Calculated properties

crystal, symmetry, theory, unit cell volume [Å³], number of formula units Z
Ni9ZnSi2, P4/mmm, r2SCAN meta-GGA, 127.3, 1